Th3Sb2Te [I4/mmm] / r²SCAN+rVV10 / formation energy -1.1 eV/atom